Formula, Symmetry, Theory, Result
C7H4O3Pb, P21/c, r2SCAN+rVV10, computed single-layer band gap 3.14 eV; computed minimum direct band gap of the monolayer 3.22 eV; computed single-layer band gap including spin-orbit interaction 3.09 eV
Sb2AsP, Cm, DFT-HSE06, computed single-layer band gap 1.02 eV
CdICl, P21/m, DFT-HSE06, computed single-layer band gap 3.95 eV
AuInSe2, "P-1, No. 2", DFT-HSE06, computed single-layer band gap 2.12 eV
Mn(AsF6)2, P-1, DFT-HSE06, computed single-layer band gap 5.59 eV
CoO2, C2/m, r2SCAN+U+rVV10, computed single-layer band gap 1.55 eV; computed minimum direct band gap of the monolayer 1.85 eV
Ba4PdAu, "C2/c, No. 15", r2SCAN+rVV10, computed single-layer band gap 0.00 eV
Sc(IO3)3, R-3, DFT-HSE06, computed single-layer band gap 5.73 eV
SnS2, "P6_3mc, No. 186", DFT-HSE06, computed single-layer band gap 2.46 eV
ZrSnSe3S, "Pmn2_1, No. 31", DFT-HSE06, computed single-layer band gap 0.52 eV
Ga2Nb3S6, "R32, No. 155", r2SCAN+rVV10, computed single-layer band gap 0.00 eV
AuScTe2, "P2_1/c, No. 14", DFT-HSE06, computed single-layer band gap 1.35 eV